First-principles data

r2SCAN+rVV10 gives C32H36Cl2N4O4Ru (space group P-1) a magnitude of e²qQ/h at the Cl site of 28.5 MHz and a highest-frequency Cl NQR line of 14.4 MHz.
r2SCAN shifted to the HSE06 gap gives SrSiP2 (space group I-42d) a refractive index perpendicular to the c axis at 589 nm of 3.31 and a refractive index at 589 nm for light polarized along c of 3.02.
r2SCAN+rVV10 gives PtBi4 (space group I41/a) a reflectivity (450 nm) of 62 %, a reflectivity (550 nm) of 60 %, a reflectivity (633 nm) of 63 % and a reflectivity (650 nm) of 64 %.
vdW-DF2 predicts that Cd3HgSeTe3 (space group R3m) has a calculated energy gap of 0.0 eV.
DFT-r2SCAN gives CaMg2WN4 (space group Pmn21) (remark: signs depend on the cell's orientation) a second-order nonlinear coefficient d31 of 4.64 pm/V, a second-order nonlinear coefficient d33 of -2.97 pm/V and a second-order nonlinear coefficient d32 of 2.91 pm/V.
DFT-HSE06 gives Y3CoTe (space group P21/m) (strained +3% in shear between [010] and [100]) a calculated energy gap of 0.0 eV.
DFT-HSE06 gives Re4Ge7 (space group P-4c2) a calculated energy gap of 1.4 eV.
r2SCAN+rVV10 predicts that LaZnSb (space group P3m1) has a La 5d PDOS at EF (states/eV/La atom) of 0.041, a La 4f PDOS at EF (states/eV/La atom) of 0.008, a Zn 3d PDOS at EF (states/eV/Zn atom) of 0.00, a Sb 5s PDOS at EF (states/eV/Sb atom) of 0.003 and a Sb 5p PDOS at EF (states/eV/Sb atom) of 0.007.
r2SCAN+rVV10 gives HgZnTe2 (space group R3m) an avg. on-site spring constant k of Hg of 74 N/m, an avg. on-site spring constant k of Zn of 75 N/m and an avg. on-site spring constant k of Te of 112 N/m.
DFT-HSE06 gives monoclinic LaVO3 a maximum absolute local magnetic moment on V (atomic-sphere integration) of 1.51 μ_B. In experiments on it, the ordered moment is 1.3 μB (monoclinic, for V).
DFT-r2SCAN gives Ca2HoMoO6 (space group P21/c) a cell volume per atom of 13 Å^3/atom.
HSE06 + SOC predicts that electrons in CaSn2F6 (space group P-1) has a Seebeck coefficient S at T = 600 K and doping concentration 1e+18 cm⁻³ of -647 uV/K, a Seebeck coefficient S at T = 600 K and doping concentration 1e+19 cm⁻³ of -449 uV/K, a Seebeck coefficient S at T = 600 K and doping concentration 1e+20 cm⁻³ of -258 uV/K and a Seebeck coefficient S at T = 600 K and doping concentration 1e+21 cm⁻³ of -108 uV/K.